Computed values

β-Si3N4 [P63/m], interstitial C by r²SCAN with HSE06 band edges => ε(+/0) − E_v 2.30 eV, E_c − ε(+/0) 3.47 eV